Simulation summary

tetragonal SbTeY (space group P4/nmm, tetragonal) by r2SCAN+rVV10 => absorption cross section per unit volume of a small sphere in water from 400 to 700 nm 14 μm²/μm³, absorption cross section per unit volume of a small sphere in water from 700 to 1350 nm 6.9 μm²/μm³
In2Ge2ScGaS6 (space group C2) by r²SCAN => lowest zone-centre optic mode frequency (negative when imaginary) -141.6 cm⁻¹
rhombohedral OZr3 (space group R-3c, rhombohedral) by r²SCAN => a-axis CTE at 300 K 5.9 10⁻⁶/K, thermal expansion coefficient along the b axis at 300 K 5.9 10⁻⁶/K, axial thermal expansivity αc at 300 K 8.6 10⁻⁶/K
orthorhombic ISSc (space group Pmmn, orthorhombic) by HSE => calculated minimum direct band gap 2.74 eV, calculated band-gap energy (incl. SOC) 2.47 eV, calculated SOC-corrected minimum direct gap 2.57 eV